Calculated properties

HfZrSi2O8 (space group Cm) | DFT-r2SCAN | formation energy per atom: -3.3 eV/atom
CrNiSb2 (space group P63/mmc, No. 194) | MACE-MPA-0 (machine-learned potential) (remark: not the ground state) | formation energy per atom: 0.1 eV/atom
Zr5TaRh6 (space group C2/m) | DFT-r2SCAN | formation energy per atom: -0.8 eV/atom
Al5Co2Ti (space group P2/m, No. 10) | DFT (LDA) | formation energy per atom: -0.2 eV/atom
As2Te2S (space group R-3m, No. 166) | HSE06+D3 | formation energy per atom: 0.0 eV/atom
Pt3BaGeP (space group Cmcm, No. 63) | DFT-r2SCAN | formation energy per atom: -0.8 eV/atom
La8GeSb5 (space group I-4, No. 82) | r²SCAN+rVV10 | formation energy per atom: -1.3 eV/atom
NiCo2Si6 (space group P-3m1, No. 164) | DFT-r2SCAN | formation energy per atom: -0.4 eV/atom
Ti3Ba4Se10 (space group I4/mmm, No. 139) | DFT-HSE06 | formation energy per atom: -1.7 eV/atom
Ta3C2 (space group Immm) | DFT-r2SCAN | formation energy per atom: -0.7 eV/atom
ReY2B6 (space group Pbam, No. 55) | DFT-r2SCAN | formation energy per atom: -0.7 eV/atom
ordered Mg0.5Zn0.5S0.25Se0.75 (space group P-421m, No. 113) | SevenNet-0+D3(BJ) (machine-learned potential) | formation energy per atom: -1.0 eV/atom